Calculated properties

With DFT (LDA), we obtain for PbSnS2 in R-3m (remark: doubtful: it includes the strain energy of another functional's geometry) a formation energy of -0.57 eV per atom. Calculations on orthorhombic MnCr₂TeO₈ in Cmmm with r²SCAN+U yield a formation energy of -1.85 eV per atom.